When monoclinic Tl2Cu2ZrS4 (C2/m) (element: Tl) is calculated with a learned potential, harmonic, on a structure that the potential relaxed and DFT didn't, the upper-to-lower edge frequency ratio of the lowest phonon band gap (machine-learning potential, 1 if no gap) is 1, the zero-point energy from a machine-learned potential is 29.5 meV atom⁻¹, the vibrational entropy at 298 K from a machine-learning potential is 347.4 J/(mol K), the average vibrational frequency of Tl from a machine-learning potential is 45 cm-1 and the rms displacement of Tl along one axis at 298 K from a machine-learned potential is 0.148 angstrom. We ran r2SCAN, harmonic on tetragonal ThCo2B2 (I4/mmm) and found that its r2SCAN ratio of the top to the bottom of the first phonon gap (1 if gapless) is 1.32, its r2SCAN ZPE is 61.1 meV atom⁻¹ and its r2SCAN vibrational entropy at 298 K is 108.0 J/(mol K). In the lab, BeSO4 (α, I-4) shows a heat capacity of 20.84 cal/(mol K) (298 K). We ran a learned potential, harmonic, at constant volume, on a structure that the potential relaxed and DFT didn't on BeSO4 (Pc) and found that its harmonic vibrational heat capacity at T = 298 K using a machine-learning force field (MLFF) is 82.2 J/(mol K). When cubic SnGe (F-43m) is calculated with PET-OMAD-S (machine-learned potential), the coefficient of linear expansion at 300 K averaged over the three principal axes is 6.807 ppm/°C, the mean Gruneisen parameter ⟨γ⟩ (300 K) is 0.725, the Cp(300 K) is 47.74 J/(mol K) and the absolute entropy at 298.15 K is 79.08 J/(mol K). When Li2Zr(CN2)3 (R-3c) is calculated with PBEsol, harmonic, at constant volume, the harmonic Cv(298 K) from PBEsol is 203 J/(mol K). In the lab, ScN (Fm-3m) shows a heat capacity of 37 J/(mol K) and a standard entropy of 7.1 cal/(mol K) (298 K). In the lab, ScN (face-centred cubic, Fm-3m) shows a linear thermal expansion coefficient of 8.4 10⁻⁶/K (293 to 1343 K). We ran PET-OMAD-S (machine-learned potential) on h-ScN (P63/mmc) and found that its coefficient of linear expansion at 300 K averaged over the three principal axes is 6.126 ppm/°C, its mean Gruneisen parameter ⟨γ⟩ (300 K) is 1.272, its Cp(300 K) is 37.42 J/(mol K) and its absolute entropy at 298.15 K is 30.44 J/(mol K). We ran PET-MAD, by thermodynamic integration on orthorhombic ScPtSi (Pnma) and found that its uMLIP-predicted melting point is 2045 K, its latent heat of fusion (universal MLIP) is 113.1 kJ/mol and its volume change on fusion calculated with a universal interatomic potential is 8.9 %. When SnO2 (P42/mnm) is measured, the linear thermal expansion coefficient is 3.37 10⁻⁶/K (tetragonal, 298 to 773 K), the Grüneisen parameter is 0.88, the heat capacity is 52.6 J/(mol K) (cassiterite, 298.15 K) and the standard entropy is 49.04 J/(mol K) (tetragonal, 298 K). When cassiterite (SnO2) is calculated with DFT (PBEsol), the coefficient of linear expansion at 300 K averaged over the three principal axes is 3.731 ppm/°C, the mean Gruneisen parameter ⟨γ⟩ (300 K) is 0.816, the Cp(300 K) is 56.61 J/(mol K) and the absolute entropy at 298.15 K is 55.20 J/(mol K).